First-principles data

| Compound | Space group | System | measured | Method | Remark | Result |
|---|---|---|---|---|---|---|
| monoclinic Rb₂CaUS₄ | P2/m | - | - | r2SCAN+rVV10 | - | electron density of states mass 2.9 m_e; effective density of conduction states at 300 K 1.2e+20 per cm³; distance to the next conduction band of its spin 0.15 eV; distance to the conduction bottom of the other spin 0.86 eV; hole mass 2.0 m_e; hole density of states mass 2.9 m_e |
| CrSnVO6 | P42nm | - | - | r2SCAN+U | - | rms displacement along one axis at 298 K (Cr) 0.056 Å; rms displacement along one axis at 298 K (Sn) 0.060 Å; rms displacement along one axis at 298 K (V) 0.066 Å; rms displacement along one axis at 298 K (O) 0.071 Å |
| cubic perovskite KMnF₃ | - | - | ordered moment = 5 μB (perovskite, for Mn) | r2SCAN+D4 | - | spin moment of Mn 4.19 μB |
| monoclinic Na₄GaI₅ | C2/m | (100) surface, t_film = 13.1 Å | - | r²SCAN | - | surface electron affinity 1.84 eV |
| monoclinic BaSb₂O₆ | C2/c | - | - | SevenNet-0 (machine-learned potential) | - | lowest optical phonon at the zone centre (negative if imaginary) 53.77 cm⁻¹ |
| KTlBe2F8 | C2/m | - | - | r2SCAN with spin–orbit coupling | - | valence spin splitting 0.00 meV; valence spin splitting coefficient α 0.00 eV Å; conduction spin splitting 0.00 meV; conduction spin splitting coefficient α 0.00 eV Å |
| CoAs | Pnma | - | - | r²SCAN | - | mass that the first step takes up as S 24.0 % |
| orthorhombic Zn₂SiO₅ | Imm2 | - | - | r²SCAN | - | calculated band gap 2.93 eV |
| monoclinic V₃Si₂O₈ | P2₁/c | - | - | HSE06 | - | calculated least direct gap 1.71 eV; density 3.94 g/cm³; energy above competing phases 55 meV/atom |
| cubic Ag₄BiSb | F4̄3m | - | - | r²SCAN | - | permittivity at 633 nm (ε1) -13; permittivity at 633 nm (ε2) 24 |
| tetragonal HfRh₄Zn₂In | P4/mmm | - | - | r²SCAN | - | interband ε2 (0.5 eV) 24; interband ε2 (0.75 eV) 24; interband ε2 (1 eV) 25; interband ε2 (1.25 eV) 25; interband ε2 (1.5 eV) 25; interband ε2 (2 eV) 21 |
| monoclinic NaLi₂Fe(CO₃)(PO₄) | P2₁ | - | - | HSE06 | - | sizes of the largest moments within atomic spheres (Fe) 3.47 μB |
| Pnma SrCaSn (100)/F4̄3m BeS (110) | - | - | - | r2SCAN+rVV10 with HSE06 band edges | - | valence offset (film less substrate) 3.02 eV; conduction offset (film less substrate) -0.44 eV |
| triclinic NaBr₁₁ | P1̄ | - | - | HSE06 | - | calculated band gap 2.62 eV |
| rhombohedral Pb₂ZrTiO₆ | R3m | Cu at an interstitial site, growth conditions most conducive to defect formation | - | r2SCAN with HSE06 band edges | further charges may be stable | formation energy with Fermi level at valence band top (charge +3) -2.98 eV; formation energy with Fermi level at valence band top (charge +2) -2.11 eV; formation energy with Fermi level at valence band top (charge +1) -0.22 eV; formation energy with Fermi level at valence band top (charge -1) 6.93 eV |
| monoclinic V₂F₇ | C2/c | - | - | r2SCAN+U | - | bulk modulus 27 GPa |
| TlPuO(AsO4) | C2/c | - | - | r2SCAN+U | - | net magnetic moment 0.50 μB/atom |
| orthorhombic Y₄C₂Sb | Cmcm | 1s core orbital of carbon, reference: graphite, in space group 194 | - | r²SCAN | - | binding energy from the Fermi level 281.20 eV; binding energy shift -3.20 eV; initial state part of the shift -1.70 eV; screening part of the shift -1.49 eV |
| C19H16FN3O | P-1 | - | - | r2SCAN+rVV10 | - | hole mass (at 4° from b) 38 m_e |
| tetragonal SrMg₂RhZn | P4/mmm | - | - | r²SCAN | - | quadrupole coupling size (Zn) 33.9 MHz; highest NQR line (Zn) 10.2 MHz |
| triclinic C₁₄H₂₂O₈P₂S₂ | P1̄ | - | - | r2SCAN+rVV10 shifted to the HSE06 gap | - | onset of direct absorption at 1 per μm 3.97 eV; calculated onset above band gap 0.07 eV; onset of direct absorption at 10 per μm 3.98 eV; direct absorption at 589 nm 0.00 per μm; efficiency of an ideal solar cell 0.5 μm thick by direct absorption 0.0 % |
| monoclinic SiP₄H₈ | P2₁/c | - | - | HSE06 | - | calculated band gap 4.29 eV |
| cubic Rh₂AgSn | Fm3̄m | - | - | r²SCAN | - | bulk modulus 182 GPa |
| tetragonal DyCu₄Al₈ | I4/mmm | - | - | r²SCAN | metallic, and in good metals electrons carry most of the heat | bulk over shear modulus 1.56; longitudinal sound speed 6.26 km/s; transverse sound speed 3.68 km/s; mean sound speed 4.08 km/s; Debye temperature 493 K; minimum lattice thermal conductivity 1.3 W/(m K) |
| orthorhombic Y₄AsSe₃ | Cmmm | - | - | BEEF-vdW | - | density of states within about 0.4 eV of the Fermi level 0.443 states/eV per atom |
| tetragonal Na₂LiTaSe₄ | P4̄2m | - | - | r2SCAN+rVV10 | - | electron density of states mass 2.0 m_e; effective density of conduction states at 300 K 7.2e+19 per cm³; distance to the next conduction band 0.01 eV; hole mass 2.9 m_e; hole density of states mass 4.3 m_e; effective density of valence states at 300 K 2.2e+20 per cm³ |
| tetragonal Sc₃AuO | I4/mcm | - | - | r²SCAN | metallic, and in good metals electrons carry most of the heat | bulk over shear modulus 1.68; longitudinal sound speed 5.58 km/s; transverse sound speed 3.22 km/s; mean sound speed 3.57 km/s; Debye temperature 417 K; minimum lattice thermal conductivity 1.0 W/(m K) |
| Ag8GeTe6 | P1 | - | Ag8GeTe6 (F-43m): optical gap = 0.43 eV (293 K, absorption edge) | HSE06 | - | calculated band gap 0.40 eV |
| wurtzite GaN | P6₃mc | F at an interstitial site neighboring F at an interstitial site | - | HSE06 | the host may rearrange around F_i–F_i(+1) | transition level above valence band (+1/-1) 1.74 eV; transition level below conduction band (+1/-1) 1.46 eV |
| cubic HfCoRhAl | F4̄3m | - | - | r²SCAN | - | interband ε2 (3 eV) 14; interband ε2 (5 eV) 13 |
| orthorhombic CaY₂S₄ | Pnma | (100) surface, top layer half a plane of S, then half a plane of S, Y, Ca, Y, S, S, S, S, Y, Ca, Y and 2 S | - | r²SCAN | - | surface energy 0.88 J/m2 |
| rutile ZnF2 | P42/mnm | holes | - | HSE06 with spin–orbit coupling | - | Seebeck coefficient at 900 K (doping 1e+18 per cm³) 910 μV/K; Seebeck coefficient at 900 K (doping 1e+19 per cm³) 712 μV/K; Seebeck coefficient at 900 K (doping 1e+20 per cm³) 513 μV/K; Seebeck coefficient at 900 K (doping 1e+21 per cm³) 314 μV/K |